compound, space group, case, theory, result
Fr2TlCuBr6, Fm-3m, -, hybrid DFT (HSE06), computed SOC-corrected band gap 0.00 eV
TiBe8Si7As4P12, P1, -, hybrid DFT (HSE06), computed SOC-corrected band gap 1.69 eV; density ρ 2.96 g/cm³; E_compound − E_competing phases 65 meV per atom
K4Y3ScO8, R-3m, -, hybrid DFT (HSE06), computed SOC-corrected band gap 5.46 eV
Ca3InSb2N, Immm, -, hybrid DFT (HSE06), computed SOC-corrected band gap 0.00 eV
ZrPTe, Immm, -, hybrid DFT (HSE06), computed SOC-corrected band gap 0.00 eV
La3RuBi, Pm, -, r²SCAN+rVV10, computed SOC-corrected band gap 0.00 eV
CoIr6B3, P21/m, -, DFT (r2SCAN), computed SOC-corrected band gap 0.00 eV
FePd3Pt4, C2/m, -, DFT (r2SCAN), computed SOC-corrected band gap 0.00 eV
In3SeS3, I-43m, -, hybrid DFT (HSE06), computed SOC-corrected band gap 0.00 eV
MoS0.222Se1.778, P63/mmc, configurationally random alloy, hybrid DFT (HSE06), computed SOC-corrected band gap 1.39 eV; computed direct band gap 1.84 eV; computed bandgap bowing coefficient b 0.00 eV
Hf4Bi3, I-43d, -, DFT (r2SCAN), computed SOC-corrected band gap 0.00 eV
YSc3Hf, P-1, -, DFT (r2SCAN), computed SOC-corrected band gap 0.00 eV
AgGa0.1In0.9Te2, I-42d, configurationally random alloy, hybrid DFT (HSE06), computed SOC-corrected band gap 0.83 eV; computed bandgap bowing coefficient b 0.07 eV
Ta2P5, Pnma, -, hybrid DFT (HSE06), computed SOC-corrected band gap 0.00 eV
BaSrAu, Pbca, -, DFT (r2SCAN), computed SOC-corrected band gap 0.00 eV
Ta0.25V1.75O5, C2/c, random alloy, hybrid DFT (HSE06), computed SOC-corrected band gap 2.85 eV; computed direct band gap 3.08 eV; computed bandgap bowing coefficient b 0.63 eV